First-principles data

r2SCAN+rVV10 run on glassy Zn-Si-W-O (cation ratio Zn:Si:W = 60:20:20) (remark: a learned potential made the glass) finished: Cahill–Pohl κ_min at 300 K = 0.81 W m⁻¹ K⁻¹, Cahill–Pohl κ_min in the high-temperature limit = 0.87 W m⁻¹ K⁻¹, longitudinal acoustic (LA) sound velocity vLA = 4.21 km s⁻¹, shear wave velocity = 2.22 km s⁻¹
DFT (PBEsol) run on HfPb2GeO8 (space group Cmm2, #35) finished: lowest Γ-point phonon frequency excluding acoustic modes (imaginary reported as negative) = 63.93 1/cm
r2SCAN meta-GGA run on AlSbSe3(010) surface (space group Cmc2_1, #36) (remark: on (010), nearest to Al and Se) finished: ΔE‡_diss from H2(g) (r²SCAN) = 1.982 eV
r2SCAN meta-GGA run on Ca2YW2O8(AsO4) (space group I41/a), (103) surface, ending in Ca2YO2 over O finished: shift of the outer Ca atoms toward the vacuum, relative to the slab midplane = -0.24 Å, shift of the outer Y atoms toward the vacuum, relative to the slab midplane = -0.36 Å
PET-OMat-S (machine-learned potential) run on V2Mo3 (space group R-3m, #166) finished: lowest Γ-point phonon frequency excluding acoustic modes (imaginary reported as negative) = 201.1 1/cm
r2SCAN with HSE06 band edges run on NaBS2O8 (space group P2/c, #13), F_O, at (x, y, z) = (0.16, 0.15, 0.99), Wyckoff 4g finished: N_unpaired (q = +1) = 0.00, N_unpaired (q = 0) = 1, N_unpaired (q = -1) = 0.00
PBEsol+D3 run on SnCl3 (space group C2/m), at 8 GPa (remark: doubtful: the cells may differ in a second way, such as a distortion that only some of them made, so their differences needn't come from the stated change; without LO-TO splitting) finished: maximum zone-center phonon frequency (no LO-TO splitting) = 367 1/cm
r2SCAN meta-GGA run on K2Pt(NO2)4Cl2 (space group P2_1/c, #14) finished: stiffness coefficient c46 = -1.1 GPa
r2SCAN+rVV10 run on La2U2Se7 (space group Imm2, #44) finished: principal component of the electric field gradient at the lanthanum site = 10.5 ×10²¹ V/m², ηQ(La) = 0.44, absolute value of the nuclear quadrupole coupling constant of lanthanum = 52.5 MHz, highest NQR transition frequency for La = 11.0 MHz
r2SCAN meta-GGA run on Hf2Nb2Pd (space group I4/mmm) finished: principal component of the electric field gradient at the hafnium site = 4.78 ×10²¹ V/m², ηQ(Hf) = 0.00, absolute value of the nuclear quadrupole coupling constant of hafnium = 389 MHz, highest NQR transition frequency for Hf = 83.4 MHz, principal component of the electric field gradient at the niobium site = 6.35 ×10²¹ V/m², ηQ(Nb) = 0.00
r2SCAN meta-GGA run on V12NiAl3 (space group Pmmm) finished: spontaneous magnetization = 0.027 T, spin polarization P at the Fermi energy = 5 %
r2SCAN+rVV10 run on P31c Si3N4(10-10) on P-4m2 InGaSb2(100) [zincblende (110)] finished: work per unit area to separate the interface into two free surfaces = 1.53 J m⁻², shortest interatomic distance across the interface = 1.86 Å, interface dipole = -0.0165 eV